* Cd2EuSb2 (P-3m1): PBE net moment 6.97 μB/formula unit
* Ba8HfZr7O24 (Pm-3m): r2SCAN0 net moment 0.00 μB/formula unit